Computed values

Compound & Space group & System & Theory & Seebeck coefficient at 300 K (doping 1e+18 per cm³) [μV/K] & Seebeck coefficient at 300 K (doping 1e+19 per cm³) [μV/K] & Seebeck coefficient at 300 K (doping 1e+20 per cm³) [μV/K] & Seebeck coefficient at 300 K (doping 1e+21 per cm³) [μV/K] \\
\hline
BaSrMgWO6 & F-43m & holes & r2SCAN + spin-orbit coupling & 740 & 542 & 346 & 163 \\
K$_2$O$_{15}$Si$_6$Ti & P$\bar{1}$, no. 2 & p-type conduction & HSE06 + spin-orbit coupling & 711 & 513 & 315 & 121 \\